First-principles data

r2SCAN meta-GGA run on AlTa5 (space group #65) finished: unit cell volume (Z = 2) = 211.7 Å³
PW91 run on F6PtZn (space group #148) finished: unit cell volume (hexagonal axes) = 318.3 Å³, number of formula units Z = 3
r²SCAN+rVV10 run on BrOSc (space group #62) finished: unit cell volume = 721.8 Å³, number of formula units Z = 12
r2SCAN meta-GGA run on CoGaInZn (space group #102) finished: unit cell volume (16 atoms) = 271.7 Å³, volume per atom = 16.98 Å³
r2SCAN meta-GGA run on L12 GaPt3 finished: unit cell volume (Z = 1) = 59.68 Å³, volume per atom = 14.92 Å³
DFT (PBEsol) run on As4In7P2Sb (space group #160) finished: unit cell volume (hexagonal axes, 42 atoms) = 1188 Å³
r2SCAN meta-GGA run on GeSn (space group #186) finished: unit cell volume = 114.9 Å³, number of formula units Z = 2
r²SCAN+U run on Ba7O48W16Yb (space group #8) finished: unit cell volume (144 atoms) = 2134 Å³
r²SCAN+rVV10 run on AsF10KNaSb (space group #1) finished: unit cell volume (28 atoms) = 422.8 Å³, volume per atom = 15.10 Å³
PET-OMat-S (machine-learned potential) run on InGaTe2 (space group I222) finished: unit cell volume = 500.4 Å³, number of formula units Z = 4
HSE06 hybrid DFT run on CdO7PbTa2 (space group #74) finished: unit cell volume = 588.6 Å³, number of formula units Z = 4
MACE-MPA-0 (machine-learned potential) run on Au2Bi4LaY (space group #99) finished: unit cell volume (8 atoms) = 222.0 Å³, volume per atom = 27.75 Å³
r2SCAN meta-GGA run on Fe3Mn (space group #194) finished: unit cell volume = 191.5 Å³, number of atoms in the cell = 16
SG4 run on C2GaPbZr4 (space group #187) finished: unit cell volume = 138.8 Å³, number of atoms in the cell = 8
r²SCAN+U run on NiIn2GeO6 (space group Pna21) finished: unit cell volume = 482.0 Å³, number of formula units Z = 4, volume per atom = 12.05 Å³
DFT (PBEsol) run on Cu3KS2 (space group #12) finished: unit cell volume = 413.0 Å³, number of atoms in the cell = 24, volume per atom = 17.21 Å³
MACE-MPA-0 (machine-learned potential) run on 2H-AlP finished: unit cell volume (Z = 2) = 83.18 Å³
rev-vdW-DF2 run on Pt2Se6Zr (space group #12) finished: unit cell volume = 405.4 Å³, number of formula units Z = 2, volume per atom = 22.52 Å³
DFT (PBEsol) run on AuInTe3Zr (space group #63) finished: unit cell volume = 634.4 Å³, number of formula units Z = 4
SevenNet-l3i5 (machine-learned potential) run on CuHf3Ru2 (space group #123) finished: unit cell volume (Z = 1) = 103.5 Å³
r²SCAN+SOC run on AsNa2PRb4 (space group #187) finished: unit cell volume = 279.2 Å³, number of atoms in the cell = 8, volume per atom = 34.90 Å³
r2SCAN meta-GGA run on LiO4PtTl (space group #74) finished: unit cell volume (28 atoms) = 378.8 Å³
r2SCAN meta-GGA run on ClH2O6RbSe2Zn (space group #13) finished: unit cell volume = 413.4 Å³, number of formula units Z = 2
DFT-LDA run on Co2Fe3Ni (space group #164) finished: unit cell volume (6 atoms) = 63.36 Å³